Simulation summary

Q: What does r2SCAN+rVV10 give for Im-3m V(100) on Pnnm RuSb2(101)?
A: The shortest nearest-neighbor distance across the interface is 2.33 angstrom and the interfacial dipole is -0.965 eV.

Task: estimate the r2SCAN+rVV10 result for I-43d Y2C3(100) on Pm-3m KNiF3(100).
Answer: shortest nearest-neighbor distance across the interface 2.25 angstrom and interfacial dipole -0.79 eV

Q: What does r2SCAN+rVV10 give for Fm-3m LaN(100) on F-43m InP(100)?
A: The shortest nearest-neighbor distance across the interface is 1.72 angstrom and the interfacial dipole is -1.95 eV.

Task: estimate the r2SCAN+rVV10 result for I4/mmm MoSi2(001) on I-4 ZnIn2Se4(100).
Answer: shortest nearest-neighbor distance across the interface 2.30 angstrom and interfacial dipole -0.68 eV

Task: estimate the r2SCAN+rVV10 result for Ru2Si(001) on top of Ta3N5(001).
Answer: shortest nearest-neighbor distance across the interface 2.00 angstrom and interfacial dipole 1.31 eV

Task: estimate the r2SCAN+rVV10 result for MgGeP2(001) on top of Ge(100).
Answer: shortest nearest-neighbor distance across the interface 2.37 angstrom

Task: estimate the r2SCAN+rVV10 result for P42/mnm IrO2(100) on P2/c YTaO4(001).
Answer: shortest nearest-neighbor distance across the interface 1.99 angstrom and interfacial dipole 0.498 eV

Q: What does r2SCAN+rVV10 give for TmIn3(100) on top of MgF2(100)?
A: The shortest nearest-neighbor distance across the interface is 2.19 angstrom and the interfacial dipole is -0.11 eV.